ordered In0.5Al0.5Bi [I-42d] by r²SCAN+rVV10 → volume 34.7 Å³ per atom
Mg2HgI6 [C2/m] by r²SCAN+rVV10 → volume 35.1 Å³ per atom
Rb2AgRhCl6 [Fm-3m] by DFT-PBEsol → volume 24.4 Å³ per atom
NaPuCl5 [C2/c] by r²SCAN+U → volume 28.4 Å³ per atom